We ran WC on Ti2Cu5Pd [I4/mmm] (remark: another spin order may be lower) and found that its magnetic moment is 1.42 μB/formula unit.
When W2Si3As3Se4 [P-6, hexagonal] is calculated with r2SCAN+rVV10, the magnetic moment is 0.00 μB/formula unit.
We ran r²SCAN on Ru5Pt2Ni [R-3m] (remark: another spin order may be lower) and found that its magnetic moment is 3.83 μB/formula unit.
We ran B3LYP on C6H23N3NiO7S [P-1, triclinic] (remark: another spin order may be lower) and found that its magnetic moment is 2.00 μB/formula unit.